First-principles data

When the point defect O_F in silver monofluorophosphate [C2/c, No. 15] is calculated with r2SCAN with HSE06 band edges (remark: further charges may be stable), the 0–0 transition energy for electron capture starting from charge state 0 is 1.35 eV, the relaxation energy for electron capture in charge state 0 is 0.74 eV, the average phonon energy for electron capture in charge state 0 is 53 meV, the classical barrier for nonradiative electron capture in the 0 charge state is 0.13 eV, the emission peak energy for radiative electron capture in charge state 0 is 0.61 eV and the free-to-bound emission linewidth at 300 K (electron capture in charge state 0) is 0.53 eV.
When the La-Rh-Au-Sn compound La₂RhAu₃Sn₄ [P-4m2, No. 115] is calculated with r2SCAN meta-GGA, the electric field gradient V_zz at La is 3.52 ×10²¹ V/m², the asymmetry parameter of the electric field gradient at La is 0.72, the absolute value of eQV_zz/h at the lanthanum nucleus is 17.6 MHz, the highest pure quadrupole resonance frequency of lanthanum is 3.56 MHz, the electric field gradient V_zz at Rh is -2.38 ×10²¹ V/m² and the asymmetry parameter of the electric field gradient at Rh is 0.00.
We ran r2SCAN meta-GGA on Na4Zr2Si3O12 [R-3c] and found that its electric field gradient V_zz at Zr is 3.99 ×10²¹ V/m², its asymmetry parameter of the electric field gradient at Zr is 0.00, its absolute value of eQV_zz/h at the zirconium nucleus is 17.0 MHz, its highest pure quadrupole resonance frequency of zirconium is 5.09 MHz, its electric field gradient V_zz at Si is 0.88 ×10²¹ V/m² and its asymmetry parameter of the electric field gradient at Si is 0.53.
We ran HSE06 hybrid DFT on the (1 0 0) surface of Ni-Au compound Ni₄Au₃ [I4/mmm, No. 139] (6.9-Å-thick slab) (remark: doubtful: it includes the strain energy of another functional's geometry) and found that its γ_surf is 1.02 J/m².
When Imma Ca3GeO(110) on R-3m MgAl2Se4(0001) is calculated with r2SCAN+rVV10, the work per unit area to separate the interface into two free surfaces is 0.48 J/m², the minimum distance across the interface d_min is 1.79 Å and the interface dipole potential step ΔV is 0.15 eV.
When sodium tantalum nitride (Na₈Ta₉N₁₈) [C2/m, No. 12] is calculated with r2SCAN meta-GGA, the shear modulus of elasticity is 80 GPa and the Young's modulus is 197 GPa.
We ran r2SCAN meta-GGA on CaMg4In2 [P42/mnm] and found that its λ at the reflectance dip is 620 nm and its reflectivity at the dip is 67 %.
We ran r2SCAN meta-GGA on niobium rhodium germanide (NbRhGe) [F-43m, No. 216] and found that its E_above_hull is 7 meV atom⁻¹, its E_coh is 5.91 eV atom⁻¹ and its volumetric mass density is 8.51 g cm⁻³.
When the W-Ru compound WRu₃ [P6₃/mmc, No. 194] is calculated with r2SCAN meta-GGA, the electric field gradient V_zz at W is -7.41 ×10²¹ V/m², the asymmetry parameter of the electric field gradient at W is 0.00, the electric field gradient V_zz at Ru is -2.33 ×10²¹ V/m², the asymmetry parameter of the electric field gradient at Ru is 0.41, the absolute value of eQV_zz/h at the ruthenium nucleus is 25.9 MHz and the highest pure quadrupole resonance frequency of ruthenium is 7.53 MHz.
We ran HSE06 hybrid DFT on C₁₀H₁₄Cl₂N₂O₂Pd [P-1, No. 2] and found that its computed E_g is 3.99 eV.
We ran DFT (PBEsol) on the Pt-Ni-Au compound Pt₃Ni₂Au [P4/mmm, No. 123] (at a pressure of 2.5 GPa) and found that its lowest zone-centre optic mode frequency (negative when imaginary) is 61.86 1/cm.
We ran r2SCAN meta-GGA on the Ag-Au-Al compound Ag₂AuAl [C2/m, No. 12] and found that its lightness (L*) is 86, its CIE 1976 a* coordinate is 1, its b* (CIELAB color) is 2 and its colour coordinate C* (CIELAB) is 2.
When the Ta-Nb-Mo compound Ta₂NbMo [Fm-3m, No. 225] is calculated with r2SCAN meta-GGA, the nearest-neighbour bond length d(Ta–Mo) is 2.82 Å and the nearest-neighbour bond length d(Ta–Nb) is 2.82 Å.
When KV₂(PO₄)₃ [Cc, No. 9] is calculated with HSE06 hybrid DFT, the maximum magnitude of the atomic-sphere moment μ(V) is 0.80 μ_B.
When the (1 1 0) surface of Ti-Cr-Ir compound Ti₂CrIr [Fm-3m, No. 225] (4.3-Å-thick slab) is calculated with HSE06 hybrid DFT, the electronic DOS in a window of about ±0.2 eV centered on the Fermi energy is 0.540 states/eV per atom, the spin polarization near the Fermi level is 9.69 % and the largest local magnetic moment (spin contribution) is 3.824 μ_B.
When zinc beryllium oxide (ZnBe₄O₅) [I-4, No. 82] is calculated with r2SCAN+U, the cell volume per atom is 7.7 Å^3/atom.